Q: What does DFT (r2SCAN) give for silver hexafluorotitanate in #136?
A: The electron effective mass m* is 6.70 m0.

Q: What does r²SCAN+rVV10 give for RbGdZnS3 in #63?
A: The electron effective mass m* is 1.80 m0.

Task: estimate the DFT-PBEsol result for Rb6O2ClBr in Cmmm.
Answer: electron effective mass m* 0.33 m0

Q: What does DFT (r2SCAN) give for RaTa6O16 in Amm2?
A: The electron effective mass m* is 0.70 m0.

Q: What does DFT (r2SCAN) give for Hf2Pt2AlBi in #122?
A: The electron effective mass m* is 0.69 m0.

Task: estimate the WC result for Be2Ge2P3As in #5.
Answer: electron effective mass m* 0.35 m0

Task: estimate the DFT (r2SCAN) result for CdPbF6 in R-3.
Answer: electron effective mass m* 0.39 m0

Q: What does r²SCAN+U give for Co5Mn3O16 in Cm?
A: The electron effective mass m* is 26.00 m0.

Task: estimate the DFT (r2SCAN) result for Cd6SeS3Te2 in #5.
Answer: electron effective mass m* 0.11 m0

Q: What does r²SCAN+rVV10 give for C16H17NO2S in P21?
A: The electron effective mass m* is 5.80 m0.

Q: What does TASK give for V2MoO8 in Cmm2?
A: The electron effective mass m* is 1.04 m0.

Task: estimate the DFT (LDA) result for Cs2Pb2STe2 in #12.
Answer: electron effective mass m* 0.64 m0

Q: What does DFT-PBEsol give for AuRhS2 in #194?
A: The electron effective mass m* is 0.34 m0.

Q: What does r²SCAN+U give for CaCoTeO6 in #5?
A: The electron effective mass m* is 21.00 m0.

Task: estimate the DFT (r2SCAN) result for KLi6BiO6 in R-3m.
Answer: electron effective mass m* 0.57 m0

Task: estimate the rMS-RPBEl result for Si2H2Cl4 in #14 (remark: doubtful).
Answer: electron effective mass m* 2.07 m0

Task: estimate the r²SCAN+U+rVV10 result for Rb2MnBr2Cl2 in #71.
Answer: electron effective mass m* 0.82 m0

Q: What does r²SCAN+rVV10 give for Na2BaPuBr8 in #10?
A: The electron effective mass m* is 22.00 m0.

Q: What does mBJ give for Ba2Sr2PbGeS8 in #6 (remark: doubtful)?
A: The electron effective mass m* is 0.98 m0.

Q: What does DFT-PBEsol give for CsKCd2OSe2 in #8?
A: The electron effective mass m* is 0.20 m0.

Q: What does DFT-PBEsol give for Sc2ZnO4 in #160?
A: The electron effective mass m* is 0.80 m0.

Task: estimate the DFT-PBEsol result for AgBSSe in #24 (remark: doubtful: two programs disagree under PBEsol).
Answer: electron effective mass m* 0.35 m0

Q: What does r²SCAN+rVV10 give for C10H13BrO4S in P-1?
A: The electron effective mass m* is 25.00 m0.

Q: What does DFT (r2SCAN) give for LaLiSTe in R-3m?
A: The electron effective mass m* is 1.32 m0.